DFT results

According to r2SCAN+rVV10, amorphous La–Zr–Ge–O (18.6 at.% La, 15.3 at.% Zr, 2.6 at.% Ge and 63.6 at.% O) (remark: a learned potential made the glass; this method failed its lab check; its conductivities tend to be low) has a Allen-Feldman thermal conductivity (600 K) of 0.876 W/(m K).